Calculated properties

Within r2SCAN meta-GGA, Al3InZn4La2 in P-4m2 is found to have an absorption of a small sphere in water (400 to 700 nm) of 12 μm²/μm³ and an absorption of a small sphere in water (700 to 1350 nm) of 5.0 μm²/μm³.
Zn2AgPt in Pmmm was studied in r2SCAN meta-GGA, where its absorption of a small sphere in water (400 to 700 nm) equals 27 μm²/μm³ and its absorption of a small sphere in water (700 to 1350 nm) equals 3.3 μm²/μm³.
Sn3AsP2 in I4/mmm was studied in r2SCAN meta-GGA, where its absorption of a small sphere in water (400 to 700 nm) equals 7.4 μm²/μm³ and its absorption of a small sphere in water (700 to 1350 nm) equals 5.8 μm²/μm³.
Within r2SCAN meta-GGA, Ru5Ti3P4 in Pm is found to have an absorption of a small sphere in water (400 to 700 nm) of 10 μm²/μm³ and an absorption of a small sphere in water (700 to 1350 nm) of 2.9 μm²/μm³.
BiSnPt2Ba in P21/m was studied in r2SCAN+rVV10, where its absorption of a small sphere in water (400 to 700 nm) equals 23 μm²/μm³ and its absorption of a small sphere in water (700 to 1350 nm) equals 6.4 μm²/μm³.
Within r2SCAN meta-GGA, Pt5Pd4Mo in P4/mmm is found to have an absorption of a small sphere in water (400 to 700 nm) of 11 μm²/μm³ and an absorption of a small sphere in water (700 to 1350 nm) of 2.2 μm²/μm³.
Mg3Pt12Zn in P4/mmm was studied in r2SCAN meta-GGA, where its absorption of a small sphere in water (400 to 700 nm) equals 14 μm²/μm³ and its absorption of a small sphere in water (700 to 1350 nm) equals 3.8 μm²/μm³.
NaCl-type HoAs was studied in r2SCAN meta-GGA, where its absorption of a small sphere in water (400 to 700 nm) equals 12 μm²/μm³ and its absorption of a small sphere in water (700 to 1350 nm) equals 4.1 μm²/μm³.